formula; space group; system; theory; remark; highest-frequency Γ mode without LO–TO splitting [1/cm]
Zr2VFe3; R-3m; at p = 8 GPa; r²SCAN; "doubtful; without LO-TO splitting"; 352